First-principles data

r²SCAN predicts that a La₂Ni₄GaSb₃(112) slab in P4̄m2, tetragonal (NiSb termination above La₂Ni₂GaSb) has an outward shift δz of outer Sb atoms with respect to mid-slab of 0.08 Å and an outward shift δz of outer Ni atoms with respect to mid-slab of -0.44 Å.
r²SCAN predicts that LiCdScF6 in P-31c has an energy above the convex hull of 21 meV/atom, a cohesive energy per atom of 4.74 eV/atom and a density of 4.09 g/cm3.
HSE06 predicts that BaCrP₂O₇ in P1̄, triclinic has a theoretical band gap of 4.7 eV.
r²SCAN predicts that Li₃PdGa₃O₈ in R3̄m, rhombohedral has a non-SOC r2SCAN band gap of 2.36 eV.
r²SCAN+rVV10 gives Ga₂TeSeS in Cc, monoclinic an elastic tensor component C44 of 21.7 GPa, an elastic tensor component C55 of 20.8 GPa, an elastic tensor component C66 of 15.3 GPa, an elastic tensor component C15 of -0.6 GPa, an elastic tensor component C25 of -0.3 GPa and an elastic tensor component C35 of 0.8 GPa.
r²SCAN + SOC gives SrCa₂ZnO₄ in Cmcm, orthorhombic an energy separation of the spin-split valence bands of 0.00 meV, a spin-splitting parameter α of the valence band of 0.00 eV Å, a conduction-band spin splitting of 0.00 meV and a CB spin-splitting coefficient α of 0.00 eV Å.
r²SCAN with HSE06 band edges predicts that Na vacancy in Na2Ca3B5O8(SO4)2(OH)2Cl in C2/c (remark: further charges may be stable) has a (1−/0) defect level above the top of the valence band of 1.96 eV and a (1−/0) defect level below the bottom of the conduction band of 5.55 eV.
r²SCAN predicts that CuAu₆Al in Cmmm, orthorhombic has a bulk resistivity times mean free path along the axis where the product is largest of 13.9 ×10⁻¹⁶ Ω m².